Calculated properties

formula; space group; functional; Bader volume averaged over La sites [Å^3]; Bader volume averaged over Ni sites [Å^3]; Bader volume averaged over Zn sites [Å^3]
La-Ni-Zn compound La₃NiZn₃; Imm2; DFT-r2SCAN; 26.2; 19.9; 24.2